DFT results

r2SCAN gives rhombohedral Na4AuPbSb (space group R3m, No. 160) a unit cell volume (hexagonal axes, Z = 3) of 556.9 Å³. HSE06 predicts that chalcopyrite AgFeSe2 (space group I-42d, No. 122) has a unit cell volume of 394.4 Å³, a number of formula units Z of 4 and a volume per atom of 24.65 Å³. r2SCAN predicts that double perovskite Ba2YSbO6 (space group Fm-3m) has a unit cell volume (Z = 4) of 600.0 Å³. r2SCAN gives Mn2NiPt9 (space group P-3m1) a unit cell volume (12 atoms) of 177.1 Å³. r2SCAN gives monoclinic Mg2CdO3 (space group Cc, No. 9) a unit cell volume of 315.3 Å³, a number of atoms in the cell of 24 and a volume per atom of 13.14 Å³. r2SCAN predicts that monoclinic Sr2Zn2As3 (space group C2/m, No. 12) has a unit cell volume (28 atoms) of 672.6 Å³. r2SCAN gives monoclinic SrIr2Sb2 (space group C2/m, No. 12) a unit cell volume of 234.0 Å³, a number of formula units Z of 2 and a volume per atom of 23.40 Å³. rigid-ion Morse (force field) predicts that MgNiO2 (space group P4/mmm) has a unit cell volume (4 atoms) of 37.42 Å³ and a volume per atom of 9.356 Å³.